Simulation summary

| crystal | space group | functional | refractive index n (λ → ∞) | high-frequency dielectric constant | index of refraction at 589 nm | Δn(λ → ∞) | optical birefringence at 589 nm | Abbe number Vd |
|---|---|---|---|---|---|---|---|---|
| C10H22MgN4O16P4 | P-1 | r2SCAN+rVV10 shifted to the HSE06 gap | 1.63 | 2.67 | 1.65 | 0.129 | 0.137 | 54 |